Crystal	Symmetry	Case	Functional	Remark	Result
ScPd5Ge2	Immm	-	vdW-DF3-opt2	-	D(E) averaged from about 0.2 eV below to about 0.2 eV above E_F 0.444 states/eV per atom
orthorhombic WRb2ClI2Br3	Fmm2, orthorhombic	uniaxial [100] strain of -0.5%	r2SCAN	-	D(E) averaged from about 0.2 eV below to about 0.2 eV above E_F 1.172 states/eV per atom
Ca3Pt2Au	P4/mmm	-	PBEsol	-	D(E) averaged from about 0.2 eV below to about 0.2 eV above E_F 0.358 states/eV per atom
orthorhombic Hf3CSb (100) surface	Cmcm, orthorhombic	film thickness 5.2 Å	PBEsol	-	D(E) averaged from about 0.2 eV below to about 0.2 eV above E_F 0.889 states/eV per atom
orthorhombic AlIn2AsSb2	F222, orthorhombic	+3% strain along [001], no Poisson relaxation	r2SCAN	-	D(E) averaged from about 0.2 eV below to about 0.2 eV above E_F 0.395 states/eV per atom; ΔE vs. the undeformed cell 6.487 meV atom⁻¹; stress along the uniaxial loading direction (positive for tension) 2.653 GPa
CoPt2Pd5	I4/mmm	-	r2SCAN	doubtful	D(E) averaged from about 0.2 eV below to about 0.2 eV above E_F 1.191 states/eV per atom; spin polarization near E_F -36.19 %
Sr2Sc2Bi2S	I4/mmm	-	r2SCAN	-	D(E) averaged from about 0.2 eV below to about 0.2 eV above E_F 1.085 states/eV per atom
hexagonal SnAlMo4C2	P-6m2, hexagonal	same cell size and shape as Nb4AlSnC2	SCAN+rVV10	-	D(E) averaged from about 0.2 eV below to about 0.2 eV above E_F 0.711 states/eV per atom
cubic MoBaO3	-	uniaxial [111] strain of -1%	PBEsol	-	D(E) averaged from about 0.2 eV below to about 0.2 eV above E_F 0.363 states/eV per atom; ΔE vs. the undeformed cell 0.996 meV atom⁻¹; stress along the uniaxial loading direction (positive for tension) -2.327 GPa
CaYC4	Cmmm	+2% uniaxial strain along [001]	r2SCAN	-	D(E) averaged from about 0.2 eV below to about 0.2 eV above E_F 0.148 states/eV per atom; ΔE vs. the undeformed cell 2.794 meV atom⁻¹; stress along the uniaxial loading direction (positive for tension) 2.899 GPa
orthorhombic Br	Immm, orthorhombic	-	LDA	-	D(E) averaged from about 0.2 eV below to about 0.2 eV above E_F 0.463 states/eV per atom; average electron speed at the Fermi level 10.31 10⁵ m/s
tetragonal Ru5Nb3Ti2	P4/mmm, tetragonal	5 GPa	r2SCAN+SOC	-	D(E) averaged from about 0.2 eV below to about 0.2 eV above E_F 0.856 states/eV per atom
cubic TaK2Br6	Fm-3m, cubic	under biaxial strain of -1.5% in the (001) plane	PBEsol	-	D(E) averaged from about 0.2 eV below to about 0.2 eV above E_F 0.852 states/eV per atom; ΔE vs. the undeformed cell 1.066 meV atom⁻¹; avg. in-plane stress (+ = tension) -0.379 GPa
trigonal V3TaTi2C4	P-3m1, trigonal	8 GPa	r2SCAN+rVV10	-	D(E) averaged from about 0.2 eV below to about 0.2 eV above E_F 0.433 states/eV per atom; spin polarization near E_F 15.12 %; largest atomic spin magnetic moment 0.768 μB
trigonal ZnSiS	P3m1, trigonal	-	LDA	-	D(E) averaged from about 0.2 eV below to about 0.2 eV above E_F 0.302 states/eV per atom; average electron speed at the Fermi level 8.725 10⁵ m/s
In2Te	Fmm2	-	PBEsol+D3(BJ)	-	D(E) averaged from about 0.2 eV below to about 0.2 eV above E_F 0.321 states/eV per atom; average electron speed at the Fermi level 6.800 10⁵ m/s
orthorhombic NiPtMoMn	Pmmm, orthorhombic	same cell size and shape as VMoPtNi	r2SCAN	doubtful	D(E) averaged from about 0.2 eV below to about 0.2 eV above E_F 0.586 states/eV per atom; average electron speed at the Fermi level 2.921 10⁵ m/s; spin polarization near E_F -43.38 %; largest atomic spin magnetic moment 3.131 μB
cubic Zn4NbMn	F-43m, cubic	same cell size and shape as TiNbZn4	r2SCAN	-	D(E) averaged from about 0.2 eV below to about 0.2 eV above E_F 0.379 states/eV per atom; spin polarization near E_F 39.46 %; largest atomic spin magnetic moment 3.612 μB
tetragonal NiMnBaP2	I-4m2, tetragonal	-	r2SCAN	-	D(E) averaged from about 0.2 eV below to about 0.2 eV above E_F 0.404 states/eV per atom
orthorhombic PdNb3	Cmmm, orthorhombic	-	HSE06	-	D(E) averaged from about 0.2 eV below to about 0.2 eV above E_F 0.657 states/eV per atom; average electron speed at the Fermi level 5.166 10⁵ m/s
Ag4NiIn3	P2/m	+3% biaxial strain in the (100) plane, other dimensions held	WC	-	D(E) averaged from about 0.2 eV below to about 0.2 eV above E_F 0.374 states/eV per atom
tetragonal AlZn2YMg	I-4m2, tetragonal	same cell size and shape as MgYZn2In	HSE06	-	D(E) averaged from about 0.2 eV below to about 0.2 eV above E_F 0.443 states/eV per atom
tetragonal CuO	P42/mmc, tetragonal	applied [001]–[100] shear of +4.5%	PBEsol	-	D(E) averaged from about 0.2 eV below to about 0.2 eV above E_F 0.546 states/eV per atom; average electron speed at the Fermi level 3.040 10⁵ m/s; ΔE vs. the undeformed cell 0.612 meV atom⁻¹; shear stress 0.446 GPa
tetragonal ZnAu2MgBa	I-4m2, tetragonal	-	HSE12s+SOC	-	D(E) averaged from about 0.2 eV below to about 0.2 eV above E_F 0.391 states/eV per atom